We ran r2SCAN+rVV10 with HSE06 band edges on a F$_\text{Te}$ center in Au$_{3}$NbTe$_{4}$ [P$\bar{4}$3m, No. 215] and found that its unpaired electron count at charge +1 is 0.00, its unpaired electron count at charge 0 is 1 and its unpaired electron count at charge -1 is 0.00.
When Y$_{2}$Fe$_{3}$RhGe$_{4}$ [P$\bar{4}$m2, No. 115] is calculated with r²SCAN, the calculated bandgap is 0.00 eV.
We ran rVV10 on 2H-TaS$_{2}$ [P6$_{3}$/mmc, No. 194] and found that its density of electronic states g(E) within roughly 0.4 eV on either side of the Fermi level is 0.654 states/eV per atom.
We ran r²SCAN on SrMgIrZn [R3m, No. 160] and found that its resistivity–mean free path product along the worst axis is 28.6 ×10⁻¹⁶ Ω m².
When tetragonal MoO$_{2}$ is calculated with r2SCAN+U, the largest atom-resolved magnetic moment is 1.24 μ_B, the saturation magnetization is 0.67 T, the magnitude of the spin polarization at the Fermi level is 100 % and the energy by which FM order is favored over the best competing order is 95.5 meV per magnetic atom.
We ran r²SCAN on Sr2BiRhO6 [C2/m] and found that its single-crystal elastic constant C44 is 26.6 GPa, its single-crystal elastic constant C55 is 77.0 GPa, its single-crystal elastic constant C66 is 16.7 GPa, its single-crystal elastic constant C15 is 1.9 GPa, its single-crystal elastic constant C25 is -20.1 GPa and its single-crystal elastic constant C35 is -11.1 GPa.
When AuCu$_{5}$Sn$_{2}$ [Pmm2, No. 25] is calculated with GGA-PBEsol, the density of electronic states g(E) within roughly 0.2 eV on either side of the Fermi level is 0.265 states/eV per atom.
When FeMoF$_{5}$ [C2/c, No. 15] is calculated with r2SCAN+U, the DOS effective mass m$_{d}$* of the conduction band is 0.72 m₀, the N$_{C}$ (300 K) is 1.5e+19 cm^-3, the gap to the next-higher conduction band in the same spin channel is 0.49 eV, the spin splitting between the conduction band edges is 0.26 eV, the m$_{h}$ is 13 m₀ and the hole DOS mass m$_{dh}$ is 11 m₀.